Simulation summary

Compound & Space group & Theory & Remark & Result \\
\hline
Cs$_2$SbBr$_5$ & I4mm & r2SCAN+rVV10 & - & cell volume (16 atoms) 625.9 Å³; volume per atom 39.12 Å³ \\
Ru$_2$BC$_3$ & Fmm2 & r²SCAN & - & unit cell volume (Z = 8) 431.2 Å³ \\
trigonal Mo3 Re1 S4 Se4 & P3m1, No. 156 & GFN1-xTB (tight binding) & doubtful: it relaxed to a cell whose proportions differ from the given one's by over 8% & unit cell volume 224.4 Å³; number of formula units Z 1; volume per atom 18.70 Å³ \\
SrPtIn$_2$ & Cmcm & GGA-PBEsol & - & unit-cell volume 381.8 Å³; number of formula units Z 4 \\